At the r2SCAN level, TiCu<sub>4</sub>Zn<sub>5</sub> in P4/mmm shows a plasma frequency of 6.18 eV, a rms Fermi velocity of 7.80 ×10⁵ m/s, a resistivity times mean free path of 10.7 ×10⁻¹⁶ Ω m², a lowest plasma frequency of 4.69 eV, a highest plasma frequency of 6.81 eV and a resistivity times mean free path along best axis of 9.07 ×10⁻¹⁶ Ω m².
According to r2SCAN, Ti<sub>5</sub>VZn<sub>4</sub> in P4/mmm has a plasma frequency of 1.48 eV, a rms Fermi velocity of 1.84 ×10⁵ m/s, a resistivity times mean free path of 45.7 ×10⁻¹⁶ Ω m², a lowest plasma frequency of 1.07 eV, a highest plasma frequency of 1.65 eV and a resistivity times mean free path along best axis of 37.3 ×10⁻¹⁶ Ω m².
According to r2SCAN, Ba<sub>2</sub>Au<sub>3</sub>Zn<sub>4</sub>In in P-4m2 has a plasma frequency of 4.07 eV, a rms Fermi velocity of 5.42 ×10⁵ m/s, a resistivity times mean free path of 18.0 ×10⁻¹⁶ Ω m², a lowest plasma frequency of 2.85 eV, a highest plasma frequency of 4.56 eV and a resistivity times mean free path along best axis of 14.4 ×10⁻¹⁶ Ω m².
According to r2SCAN, ScIn in Cmcm has a plasma frequency of 3.24 eV, a rms Fermi velocity of 3.79 ×10⁵ m/s, a resistivity times mean free path of 20.4 ×10⁻¹⁶ Ω m², a lowest plasma frequency of 1.73 eV, a highest plasma frequency of 3.87 eV and a resistivity times mean free path along best axis of 15.3 ×10⁻¹⁶ Ω m².
According to r2SCAN, TaCo in P6<sub>3</sub>/mmc has a plasma frequency of 2.85 eV, a rms Fermi velocity of 2.32 ×10⁵ m/s, a resistivity times mean free path of 15.8 ×10⁻¹⁶ Ω m², a lowest plasma frequency of 2.52 eV, a highest plasma frequency of 3.42 eV and a resistivity times mean free path along best axis of 11.3 ×10⁻¹⁶ Ω m².
At the r2SCAN level, Y12ScC7 in R-3 shows a plasma frequency of 1.25 eV, a rms Fermi velocity of 1.81 ×10⁵ m/s, a resistivity times mean free path of 61.0 ×10⁻¹⁶ Ω m², a lowest plasma frequency of 1.16 eV, a highest plasma frequency of 1.40 eV and a resistivity times mean free path along best axis of 50.1 ×10⁻¹⁶ Ω m².
At the r2SCAN level, TmCoIn<sub>5</sub> in P4/mmm shows a plasma frequency of 4.45 eV, a rms Fermi velocity of 7.15 ×10⁵ m/s, a resistivity times mean free path of 18.6 ×10⁻¹⁶ Ω m², a lowest plasma frequency of 3.59 eV, a highest plasma frequency of 4.81 eV and a resistivity times mean free path along best axis of 16.1 ×10⁻¹⁶ Ω m².
At the r2SCAN level, Zr<sub>3</sub>Fe in Immm shows a plasma frequency of 3.57 eV, a rms Fermi velocity of 3.35 ×10⁵ m/s, a resistivity times mean free path of 13.8 ×10⁻¹⁶ Ω m², a lowest plasma frequency of 3.03 eV, a highest plasma frequency of 4.19 eV and a resistivity times mean free path along best axis of 10.3 ×10⁻¹⁶ Ω m².
According to r2SCAN, La<sub>2</sub>Ni<sub>3</sub>PdP<sub>4</sub> in P-4m2 has a plasma frequency of 3.51 eV, a rms Fermi velocity of 4.57 ×10⁵ m/s, a resistivity times mean free path of 19.4 ×10⁻¹⁶ Ω m², a lowest plasma frequency of 2.55 eV, a highest plasma frequency of 3.90 eV and a resistivity times mean free path along best axis of 15.2 ×10⁻¹⁶ Ω m².
According to r2SCAN, Y<sub>2</sub>CuZn<sub>4</sub>Al<sub>3</sub> in P-4m2 has a plasma frequency of 5.18 eV, a rms Fermi velocity of 7.52 ×10⁵ m/s, a resistivity times mean free path of 14.4 ×10⁻¹⁶ Ω m², a lowest plasma frequency of 4.94 eV, a highest plasma frequency of 5.30 eV and a resistivity times mean free path along best axis of 13.5 ×10⁻¹⁶ Ω m².
At the r2SCAN+rVV10 level, uranium antimonide in Pm-3m shows a plasma frequency of 1.34 eV, a rms Fermi velocity of 3.05 ×10⁵ m/s, a resistivity times mean free path of 91.5 ×10⁻¹⁶ Ω m² and a spin polarisation of current of 17 %.
At the r2SCAN+rVV10 level, CrVTe<sub>4</sub> in C2/m shows a plasma frequency of 3.22 eV, a rms Fermi velocity of 5.04 ×10⁵ m/s, a resistivity times mean free path of 26.3 ×10⁻¹⁶ Ω m², a lowest plasma frequency of 2.46 eV, a highest plasma frequency of 3.72 eV and a resistivity times mean free path along best axis of 18.8 ×10⁻¹⁶ Ω m².